{"formula": "trigonal Hf3Se5Te", "sg": "P3m1, #156", "xc": "rVV10", "bulk modulus K [GPa]": 34}
{"formula": "CrFe7", "sg": "I4/mmm", "xc": "r²SCAN", "bulk modulus K [GPa]": 153}
{"formula": "Ge2MoO7", "sg": "Cm", "xc": "r²SCAN", "bulk modulus K [GPa]": 15}
{"formula": "tetragonal RbAgCdSe2 (rubidium silver cadmium selenide)", "sg": "I-4m2, #119", "xc": "MACE-MPA-0+D3(BJ) (machine-learned potential)", "bulk modulus K [GPa]": 26}
{"formula": "cubic Ag2Mg2F7 (silver magnesium fluoride)", "sg": "Fd-3m, #227", "xc": "r²SCAN", "bulk modulus K [GPa]": 97}
{"formula": "orthorhombic Ti2CoP (titanium cobalt phosphide)", "sg": "Amm2, #38", "xc": "GGA-PBEsol", "bulk modulus K [GPa]": 181}
{"formula": "tetragonal NbSiAs", "sg": "P4/nmm, #129", "xc": "r²SCAN", "bulk modulus K [GPa]": 160}
{"formula": "tetragonal ZnIn2SnP4 (zinc indium tin phosphide)", "sg": "I-42m, #121", "xc": "r²SCAN", "bulk modulus K [GPa]": 71}